First-principles data

With DFT (PBEsol), we obtain for ScFeCo2Sb2 (Pmn2_1) a unit cell volume (12 atoms) of 200.9 Å³.

Calculations on MnHf3Ti7WO24 (P1) with DFT (r2SCAN) yield a unit cell volume (36 atoms) of 417.6 Å³.

Calculations on ScInGa3AlN6 (Cm) with MACE-MPA-0 (machine-learned potential) yield a unit cell volume (24 atoms) of 303.9 Å³ and a volume per atom of 12.66 Å³.

With r2SCAN+rVV10, we obtain for Cs3Ag2CdBr9 (P-3m1) a unit cell volume (15 atoms) of 475.9 Å³.

With r2SCAN+D3(BJ), we obtain for CaAg2SiSe4 (I222) a unit cell volume (16 atoms) of 379.4 Å³ and a volume per atom of 23.71 Å³.

Calculations on TlGaS2 (I-4m2) with HSEsol yield a unit cell volume (Z = 2) of 180.0 Å³ and a volume per atom of 22.50 Å³.

Calculations on BaSr2Nb3O9 (P4/mmm) with rev-vdW-DF2 yield a unit cell volume (Z = 1) of 204.2 Å³ and a volume per atom of 13.62 Å³.

Calculations on Na2KBiF6 (Fm-3m) with DFT (PBE) yield a unit cell volume of 875.8 Å³, a number of formula units Z of 4 and a volume per atom of 21.90 Å³.

With vdW-DF3-opt2, we obtain for NiSO4·H2O (C2/c) a unit cell volume of 339.1 Å³ and a number of atoms in the cell of 36.

Calculations on In2Ga2AlAs5 (Imm2) with r2SCAN+D3(BJ) yield a unit cell volume of 491.1 Å³ and a number of formula units Z of 2.

With DFT (PBEsol), we obtain for Ba2ZnO2Br2 (C2/m) a unit cell volume of 336.9 Å³ and a number of formula units Z of 2.

Calculations on Be4Cr3O13 (P-4) with DFT (r2SCAN) yield a unit cell volume of 321.4 Å³, a number of atoms in the cell of 20 and a volume per atom of 16.07 Å³.

With DFT (PBE), we obtain for PbHg2SSe2 (P-3m1) a unit cell volume of 150.2 Å³ and a number of formula units Z of 1.

Calculations on Sr2PtO2S2 (I4/mmm) with DFT (PBE) yield a unit cell volume (Z = 2) of 259.7 Å³ and a volume per atom of 18.55 Å³.

Calculations on In4ClI3 (P3m1) with MACE-MPA-0+D3(BJ) (machine-learned potential) yield a unit cell volume of 300.0 Å³ and a number of atoms in the cell of 8.

With hybrid DFT (HSE06), we obtain for Zn3SiGe2P6 (C2) a unit cell volume of 473.3 Å³, a number of atoms in the cell of 24 and a volume per atom of 19.72 Å³.

With PET-MAD-S 1.6 (machine-learned potential), we obtain for ZrWN2 (P-6) a unit cell volume (12 atoms) of 141.3 Å³.

Calculations on Sr2Ag2NiO2Se2 (I4/mmm) with DFT (r2SCAN) (remark: doubtful) yield a unit cell volume (Z = 2) of 325.7 Å³ and a volume per atom of 18.09 Å³.

Calculations on D019 Mn3Ge with PET-OMat-S (machine-learned potential) yield a unit cell volume of 94.26 Å³ and a number of atoms in the cell of 8.

With r2SCAN+U, we obtain for hexavanadium tridecaoxide (Fmmm) a unit cell volume (Z = 4) of 864.1 Å³ and a volume per atom of 11.37 Å³.

With SCAN, we obtain for HCdOCl (P63mc) a unit cell volume (8 atoms) of 119.5 Å³.

With r2SCAN+rVV10, we obtain for SrPbTe2 (R-3m) a unit cell volume (hexagonal axes) of 430.1 Å³ and a number of atoms in the cell of 12.

With DFT (PBEsol), we obtain for Si4CGe3 (P3m1) a unit cell volume (8 atoms) of 146.4 Å³.

Calculations on SnMoS3Te (P3m1) with HSE06+D3(BJ) yield a unit cell volume of 126.4 Å³, a number of formula units Z of 1 and a volume per atom of 21.07 Å³.